Computed values

| Formula | Symmetry | Functional | Product of resistivity and electron mean free path, averaged over directions [10⁻¹⁶ Ω m²] | Resistivity–mean free path product in the basal plane [10⁻¹⁶ Ω m²] | Product of resistivity and electron mean free path along the c direction [10⁻¹⁶ Ω m²] | Poisson's ratio (Hill) | Longitudinal acoustic velocity (polycrystalline average) [km/s] | Transverse sound velocity vt of the polycrystalline aggregate [km/s] |
|---|---|---|---|---|---|---|---|---|
| trigonal HfMoN | P3m1 | GGA-PBEsol | 14.27 | 14.20 | 14.40 | 0.274 | 5.875 | 3.279 |